{"compound": "La2Te4SO14", "space_group": "P-1", "method": "DFT-r2SCAN", "shear modulus [GPa]": 19.1, "Young's modulus [GPa]": 49.8, "Poisson ratio": 0.30, "density [g/cm³]": 5.26, "hydrostatic bulk modulus [GPa]": 39.6, "universal anisotropy index": 2.3}
{"compound": "monoclinic CdZn2AsI3", "space_group": "No. 6", "method": "r2SCAN+rVV10", "energy of formation [eV/atom]": -0.51}
{"compound": "InGaN2(100) [Pmc21] [wurtzite (11-20)] covered by BaPbO3(110) [Imma]", "method": "r2SCAN+rVV10", "work of separation [J/m²]": 1.66, "shortest distance across [Å]": 1.86, "interface dipole [eV]": -0.39}
{"compound": "C(110) [Fd-3m] covered by NdPdBi(110) [F-43m]", "method": "r2SCAN+rVV10", "shortest distance across [Å]": 2.15}
{"compound": "tetragonal HfPtCuIn", "space_group": "No. 93", "method": "DFT-r2SCAN", "energy of formation [eV/atom]": -0.51}
{"compound": "P63/mmc Ti2AlN(0001) on P-1 HfZrO4(001) [baddeleyite (001)]", "method": "r2SCAN+rVV10", "shortest distance across [Å]": 2.01, "interface dipole [eV]": 1.25}
{"compound": "CaIrCuSi2", "space_group": "I-4m2", "method": "DFT-r2SCAN", "colour CIELAB (L*)": 77, "colour CIELAB (a*)": 7, "colour CIELAB (b*)": 21, "colour CIELAB (C*)": 22}
{"compound": "zircon lutetium orthovanadate", "system": "oxygen monovacancy", "method": "r2SCAN with HSE06 band edges", "remark": "further charges may be stable", "transition level above valence band (+1/0) [eV]": 3.60, "transition level below conduction band (+1/0) [eV]": 0.88}